Simulation summary

crystal; theory; remark; volume of the unit cell [Å³]; number of formula units Z
orthorhombic silicon monophosphide; B3LYP; it relaxed far from the starting structure; 1762; 24